Computed values

## Hf₆ZnSn₂ [P-62m]
r²SCAN results
elastic stiffness constant C11: 222 GPa
elastic stiffness constant C12: 78.4 GPa
elastic stiffness constant C13: 90.0 GPa
elastic stiffness constant C33: 154 GPa
elastic stiffness constant C44: 85.6 GPa

## BaMgAuGa₂ [Imm2]
r²SCAN results
elastic stiffness constant C11: 94.7 GPa
elastic stiffness constant C12: 24.2 GPa
elastic stiffness constant C13: 44.5 GPa
elastic stiffness constant C22: 101 GPa
elastic stiffness constant C23: 39.1 GPa
elastic stiffness constant C33: 81.1 GPa

## Sc₂AgGa₃ [Pmm2]
r²SCAN results
elastic stiffness constant C11: 120 GPa
elastic stiffness constant C12: 57.7 GPa
elastic stiffness constant C13: 55.4 GPa
elastic stiffness constant C22: 174 GPa
elastic stiffness constant C23: 67.9 GPa
elastic stiffness constant C33: 190 GPa

## SrLa₅Te₈ [I-4]
r2SCAN+rVV10 results
elastic stiffness constant C11: 99.3 GPa
elastic stiffness constant C12: 28.4 GPa
elastic stiffness constant C13: 28.9 GPa
elastic stiffness constant C33: 99.4 GPa
elastic stiffness constant C44: 22.5 GPa
elastic stiffness constant C66: 21.9 GPa